Cu2CdGeSeS3 (Cm) by DFT-r2SCAN → bulk modulus 74 GPa
titanium vanadium cobalt phosphide TiVCo2P2 (P-4m2) by DFT-PBEsol → bulk modulus 204 GPa
Hf2ZrS3Te3 (P3m1) by r2SCAN+rVV10 → bulk modulus 31 GPa
In3AlNP3 (Amm2), fixed Ga3AlNP3 cell by GFN1-xTB (tight binding) (remark: doubtful: this method may have relaxed the cell to another structure than the given one) → bulk modulus 69 GPa